DFT results

formula, theory, result
tantalum nitride (100)/monolayer tungsten disulfide, r2SCAN+rVV10, interlayer distance 2.71 Å; WF of the contact 3.13 eV; shift of the vacuum level caused by the 2D overlayer 1.08 eV
potassium(110) deposited on lithium oxide (110), r2SCAN+rVV10, interfacial distance 2.75 Å
CuZn(110) deposited on BaO-terminated barium zirconate (001), r2SCAN+rVV10, interfacial distance 2.89 Å
gold(111) deposited on lanthanum oxyorthosilicate (100), r2SCAN+rVV10, interfacial distance 2.61 Å
CuZn(110) deposited on lanthanum oxyorthosilicate (100), r2SCAN+rVV10, interfacial distance 2.49 Å
copper(111) deposited on calcium carbonate (10−14), r2SCAN+rVV10, interfacial distance 2.19 Å
zinc(0001) deposited on rutile-type titanium dioxide (100), r2SCAN+rVV10, interfacial distance 2.51 Å
zinc(0001) deposited on 4H-type silicon carbide (11−20), r2SCAN+rVV10, interfacial distance 2.20 Å
copper(111) deposited on tetragonal zirconia-type hafnium oxide (101), r2SCAN+rVV10, interfacial distance 2.00 Å
titanium aluminide (101) deposited on Sr-terminated strontium molybdate(IV) (001), r2SCAN+rVV10, interfacial distance 2.37 Å
indium(101) deposited on ruthenium dioxide (110), r2SCAN+rVV10, interfacial distance 1.33 Å
Na(110) on NaTaO3(120) (orthorhombic perovskite structure), r2SCAN+rVV10, interfacial distance 1.21 Å
aluminum(111) deposited on scandium nitride (001), r2SCAN+rVV10, interfacial distance 2.44 Å